LaEuON (P4/mmm) was studied in r2SCAN meta-GGA, where its total magnetic moment equals 6.91 μB per formula unit.

Within r2SCAN+rVV10, YScSe3 (Fddd) is found to have a total magnetic moment of 0.00 μB per formula unit.